Compound & Space group & Functional & Clean-limit depairing current density [MA/cm²] \\
\hline
Hf2CuGa3 & Cm & derived from Eliashberg theory (on r2SCAN's linear response, with PBEsol's spin-orbit correction) & 0.00 \\